Calculated properties

We ran GGA-PBEsol on MgNa2S4Sn (P-42m) and found that its unit cell volume is 206.0 Å³, its number of formula units Z is 1 and its volume per atom is 25.75 Å³.

When RuPd5GeSi2 (Amm2) is calculated with GGA-PBEsol, the unit cell volume is 255.6 Å³ and the number of formula units Z is 2.

We ran PET-OMAD-S (machine-learned potential) on Ba2Cu3Se2Te2 (I4/mmm) and found that its unit cell volume (Z = 2) is 468.9 Å³.

When GeInTe3 (P2_1/m) is calculated with GGA-PBEsol, the unit cell volume is 298.8 Å³ and the number of formula units Z is 2.

When AlScZr2 (P4/mmm) is calculated with r²SCAN, the unit cell volume is 83.91 Å³ and the number of atoms in the cell is 4.

We ran OFR2 on MgS2Zn (P-4m2) and found that its unit cell volume (4 atoms) is 83.00 Å³.

When AuCuGe2La2 (P3m1) is calculated with GGA-PBEsol, the unit cell volume is 132.9 Å³ and the number of formula units Z is 1.

When L11 AuCu is calculated with r²SCAN (remark: doubtful: two programs disagree under PBEsol), the unit cell volume (hexagonal axes) is 89.09 Å³ and the number of atoms in the cell is 6.

We ran r²SCAN on As4CaZn (F222) and found that its unit cell volume (24 atoms) is 612.7 Å³.

When Ag2Gd3Ni (P4/mmm) is calculated with HSE, the unit cell volume (6 atoms) is 139.5 Å³.

When Sc4MgH6 (I4/mmm) is calculated with r²SCAN, the unit cell volume is 256.7 Å³ and the number of formula units Z is 2.

When Fe2Mn6NiSc3 (R-3m) is calculated with PET-OMat-S (machine-learned potential), the unit cell volume (hexagonal axes) is 494.5 Å³ and the number of atoms in the cell is 36.

When Na2S4SnZn (Pc) is calculated with r2SCAN+rVV10, the unit cell volume is 389.0 Å³, the number of formula units Z is 2 and the volume per atom is 24.31 Å³.

We ran PBEsol+D3(BJ) on Mg2Al2S2Se3 (P-3m1) and found that its unit cell volume is 188.1 Å³ and its number of formula units Z is 1.

We ran HSE on CrN2Ti (P4/mmm) and found that its unit cell volume is 36.44 Å³ and its number of atoms in the cell is 4.

We ran r2SCAN+rVV10 on I2NbO (C2) and found that its unit cell volume is 434.1 Å³ and its number of atoms in the cell is 16.

When AlNb6W (Amm2) is calculated with r²SCAN, the unit cell volume (Z = 2) is 278.1 Å³.

When Y6Bi5Te (C2/m) is calculated with r2SCAN+rVV10, the unit cell volume is 739.2 Å³, the number of formula units Z is 2 and the volume per atom is 30.80 Å³.

We ran PET-OMat-S+D3(BJ) (machine-learned potential) on MgCd2Te3 (P3m1) and found that its unit cell volume is 204.7 Å³ and its number of formula units Z is 1.

When inverse Heusler Mn2CoSi (F-43m) is calculated with PET-OMat-S (machine-learned potential), the unit cell volume (16 atoms) is 178.4 Å³ and the volume per atom is 11.15 Å³.

We ran r²SCAN on BiIn (Fm-3m) and found that its unit cell volume is 244.1 Å³ and its number of atoms in the cell is 8.

When Al3Co2Ta (Cmmm) is calculated with r²SCAN, the unit cell volume is 160.9 Å³ and the number of formula units Z is 2.

When FeS (P4/nmm) is calculated with rev-vdW-DF2, the unit cell volume (4 atoms) is 63.37 Å³.

When AsTa (Pnma) is calculated with SevenNet-l3i5 (machine-learned potential) (remark: doubtful: it relaxed to a cell whose proportions differ from the given one's by over 8%), the unit cell volume is 141.7 Å³ and the number of formula units Z is 4.

We ran GGA-PBEsol on Hf3O8Sn (I-42m) and found that its unit cell volume (Z = 2) is 266.9 Å³ and its volume per atom is 11.12 Å³.

We ran r2SCAN+rVV10 on YBO3 (Cmcm) and found that its unit cell volume is 649.8 Å³ and its number of atoms in the cell is 60.

We ran r²SCAN on Ga4N5Y (Cmc2_1) and found that its unit cell volume is 498.8 Å³ and its number of formula units Z is 4.

We ran DFT-LDA on Bi4SeTe5 (Cm) and found that its unit cell volume is 628.8 Å³ and its number of formula units Z is 2.

When Rh2Si2Y (I4/mmm) is calculated with GGA-PBEsol, the unit cell volume is 159.7 Å³, the number of formula units Z is 2 and the volume per atom is 15.97 Å³.

When Ge2Mg6Si (Immm) is calculated with PBEsol+D3, the unit cell volume is 380.5 Å³ and the number of atoms in the cell is 18.

When CeNiO3 (R-3c) is calculated with GGA-PBEsol, the unit cell volume (hexagonal axes, 30 atoms) is 322.4 Å³.

We ran GGA-PBEsol on MgO6Ta2 (Imm2) and found that its unit cell volume is 217.1 Å³ and its number of formula units Z is 2.